According to PET-MAD-S 1.6 (machine-learned potential), PdPt5 (C2/m) has a unit-cell volume (12 atoms) of 184.0 Å³.

At the DFT-r2SCAN level, cubic RuLa3Sb (Pm-3m) shows a unit-cell volume (Z = 1) of 159.2 Å³.

According to DFT-r2SCAN, HfPTe (Immm) has a unit-cell volume (Z = 4) of 271.9 Å³.

At the DFT-PBEsol level, hexagonal FeTiAs (P-62m) shows a unit-cell volume (Z = 3) of 118.0 Å³.

At the r2SCAN+rVV10 level, NaRu4Ga2Al3 (P4/mmm) shows a unit-cell volume (Z = 1) of 146.1 Å³ and a volume per atom of 14.61 Å³.

According to PET-OMat-S (machine-learned potential), monoclinic ordered In0.25Al0.25Ga0.5As0.5Sb0.5 (Cm) has a unit-cell volume of 452.3 Å³ and a number of atoms in the cell of 16.

According to HSEsol, orthorhombic strontium hafnate (Pnma) has a unit-cell volume (Z = 4) of 266.6 Å³ and a volume per atom of 13.33 Å³.

At the DFT-PBEsol level, monoclinic NiPd2Te4 (C2/m) shows a unit-cell volume of 300.5 Å³, a number of formula units Z of 2 and a volume per atom of 21.46 Å³.

According to DFT-r2SCAN, tetragonal Ir2NdSi2 (I4/mmm) has a unit-cell volume (Z = 2) of 170.7 Å³.

According to DFT (LDA), tetragonal CaNaAsO4 (I-4) has a unit-cell volume (14 atoms) of 234.0 Å³.

At the DFT-r2SCAN level, trigonal Rh12Dy2As7 (P-3) shows a unit-cell volume (Z = 1) of 329.5 Å³ and a volume per atom of 15.69 Å³.

According to DFT-r2SCAN, tetragonal Hf4GeSi (I422) has a unit-cell volume of 226.4 Å³, a number of formula units Z of 2 and a volume per atom of 18.86 Å³.

At the r2SCAN+rVV10 level, monoclinic AlCd2AgSe2S2 (Cm) shows a unit-cell volume (16 atoms) of 391.8 Å³ and a volume per atom of 24.49 Å³.

At the DFT-PBEsol level, trigonal Cd2SrPSb (P3m1) shows a unit-cell volume of 131.8 Å³ and a number of formula units Z of 1.

At the r2SCAN+rVV10 level, orthorhombic MnK2Br5 (Cmcm) shows a unit-cell volume (32 atoms) of 1025 Å³ and a volume per atom of 32.03 Å³.

According to PET-MAD-S 1.6 (machine-learned potential), tetragonal ZnAuCuGeTe4 (I-4) has a unit-cell volume (Z = 2) of 458.0 Å³.

According to DFT-r2SCAN, tetragonal Zr3ScGe2 (P-4m2) has a unit-cell volume of 120.5 Å³, a number of atoms in the cell of 6 and a volume per atom of 20.09 Å³.

At the BLYP level, monoclinic CuCdSe2O6 (P21/c) (remark: it relaxed far from the starting structure) shows a unit-cell volume of 700.8 Å³ and a number of atoms in the cell of 40.

At the DFT-PBEsol level, tetragonal NaClF (I4/mmm) shows a unit-cell volume (12 atoms) of 205.2 Å³.

According to DFT-r2SCAN, SrSc2Te4 (Pnma) has a unit-cell volume (Z = 4) of 872.5 Å³.

According to r2SCAN+rVV10, orthorhombic Pd2Cs3O4 (Cmcm) has a unit-cell volume of 756.0 Å³ and a number of formula units Z of 4.

According to DFT-HSE06, monoclinic Al3PAsSb (Cm) has a unit-cell volume (12 atoms) of 287.4 Å³.

At the DFT-r2SCAN level, monoclinic SnZrCa2PN3 (Pm) shows a unit-cell volume (Z = 1) of 127.8 Å³.

According to SCAN+rVV10, α-quartz silica (P3221) has a unit-cell volume of 110.8 Å³ and a number of atoms in the cell of 9.